Simulation summary

## PX-phase TiPbO₃, bismuth-for-lead substitution
r2SCAN with HSE06 band edges results
remark: further charges may be stable
unpaired electron count at charge +1: 0.00
unpaired electron count at charge 0: 1

## O3-RhNaO₂ [R3̄m, No. 166], sodium antisite on the rhodium site
r2SCAN with HSE06 band edges results
unpaired electron count at charge +1: 3
unpaired electron count at charge 0: 2
unpaired electron count at charge -1: 1
unpaired electron count at charge -2: 0.00

## Mg3Si6P8 [P4332], Mg vacancy, site 8c at 0.49 0.49 0.49
r2SCAN with HSE06 band edges results
remark: further charges may be stable
unpaired electron count at charge +1: 1
unpaired electron count at charge 0: 2
unpaired electron count at charge -1: 1
unpaired electron count at charge -2: 0.00

## NbS₄ [C2/c, No. 15], phosphorus-for-sulfur substitution, 8f lattice site located at 0.25, 0.44, 0.56
r2SCAN+rVV10 with HSE06 band edges results
unpaired electron count at charge 0: 1
unpaired electron count at charge -1: 0.00

## Y₂C₃N₆ [R3̄c, No. 167], vacancy on the nitrogen sublattice
r2SCAN with HSE06 band edges results
unpaired electron count at charge +1: 0.00
unpaired electron count at charge 0: 1
unpaired electron count at charge -1: 2
unpaired electron count at charge -2: 1
unpaired electron count at charge -3: 0.00

## SrAgScTe3 [Pnma], Sc vacancy
r2SCAN+rVV10 with HSE06 band edges results
remark: further charges may be stable
unpaired electron count at charge +1: 0.00
unpaired electron count at charge -2: 1
unpaired electron count at charge -3: 0.00

## SiSe₂ [I4̄2d, No. 122], interstitial selenium
r2SCAN+rVV10 with HSE06 band edges results
remark: further charges may be stable
unpaired electron count at charge +2: 0.00
unpaired electron count at charge +1: 1
unpaired electron count at charge 0: 0.00
unpaired electron count at charge -2: 0.00

## Cd2(SO4)(OH)2 [C2/c], interstitial Li
r2SCAN with HSE06 band edges results
remark: further charges may be stable
unpaired electron count at charge +1: 0.00
unpaired electron count at charge 0: 1